Simulation summary

According to DFT (r2SCAN), NbBO₄ in I4₁/amd, tetragonal has an axial thermal expansivity (1/a)(da/dT) at room temperature of 3.6 ppm/°C, a coefficient of linear thermal expansion (CLTE) parallel to b at room temperature of 3.6 ppm/°C and a linear thermal expansion coefficient along the c axis at room temperature of 2.9 ppm/°C.

According to DFT (r2SCAN), La3NiInS7 in P63 has an axial thermal expansivity (1/a)(da/dT) at room temperature of 7.7 ppm/°C, a coefficient of linear thermal expansion (CLTE) parallel to b at room temperature of 7.7 ppm/°C and a linear thermal expansion coefficient along the c axis at room temperature of 12.4 ppm/°C.